Q: What does LAK give for GaSiO3 in P-31m (+1.5% shear strain between [1-100] and [0001]) (remark: doubtful: the cell may not be fully relaxed)?
A: The average electron effective mass is 0.40 m_e.

Task: estimate the r2SCAN+U+rVV10 result for RbZnVCl6 in C2.
Answer: average electron effective mass 27.00 m_e

Task: estimate the r2SCAN+U+rVV10 result for triclinic F1 Mn5 O9 in P1.
Answer: average electron effective mass 1.80 m_e

Task: estimate the r²SCAN result for monoclinic Ag2 Cr2 P1 S6 in C2/m.
Answer: average electron effective mass 6.70 m_e

Task: estimate the r²SCAN result for trigonal B2 Ga1 P3 in P3m1.
Answer: average electron effective mass 0.33 m_e

Q: What does r2SCAN+D3(BJ) give for triclinic C₁₄H₄S₁₂ in P-1 (-1.2% isotropic strain within the (010) plane)?
A: The average electron effective mass is 2.36 m_e.

Task: estimate the r²SCAN result for cubic Cs1 H3 Sr1 in Pm-3m (with the lattice vectors of CsCaH₃).
Answer: average electron effective mass 0.43 m_e

Task: estimate the r²SCAN result for Rb2Si4O9 in P63/m.
Answer: average electron effective mass 0.44 m_e

Q: What does r²SCAN give for tetragonal As1 Li2 Na1 S4 in I-42m?
A: The average electron effective mass is 0.67 m_e.

Task: estimate the r²SCAN result for monoclinic Bi1 O13 P3 Sr4 in P2₁/m.
Answer: average electron effective mass 2.80 m_e

Task: estimate the r2SCAN+D3(BJ) result for rhombohedral Mo2 Nb2 O11 in R-3m.
Answer: average electron effective mass 0.69 m_e

Task: estimate the r²SCAN result for tetragonal Ac1 F6 Y1 in P4₂/m.
Answer: average electron effective mass 0.62 m_e

Task: estimate the r²SCAN result for trigonal Na14 S9 Zn2 in P-3.
Answer: average electron effective mass 0.31 m_e

Task: estimate the r²SCAN result for monoclinic F3 Nb2 O2 in C2/c.
Answer: average electron effective mass 1.60 m_e

Task: estimate the r2SCAN+U result for La2CoTiO6 in P21/c.
Answer: average electron effective mass 11.00 m_e

Task: estimate the r2SCAN+U result for triclinic Mn3 Nb1 Ni2 O24 P6 in P1.
Answer: average electron effective mass 2.10 m_e